Computed values

HSE06+D3 predicts that Y₂SiCl₂ (R3̄m, rhombohedral) has a total magnetic moment per atom of 0.00 μB per atom. r2SCAN predicts that Y₄Fe₂Ga₅ (P2/m, monoclinic) has an EFG Vzz (Fe) of 4.72 ×10²¹ V/m² and a Fe quadrupolar asymmetry parameter ηQ of 0.23. r2SCAN gives Ni₂CoO₄ spinel (Fd3̄m, cubic) (wavelength: 633, thickness: 10) (remark: only rough, in a semimetal) a median-to-maximum ratio of the plasma frequencies along the three principal axes of 1. r2SCAN+U gives YCrGeO₅ (Pbam, orthorhombic) a shear elastic modulus of 95.0 GPa, a modulus of elasticity of 243 GPa, a ν of 0.28, a D_calc of 5.52 g/cm3, a K of 184 GPa and an A^U of 0.29.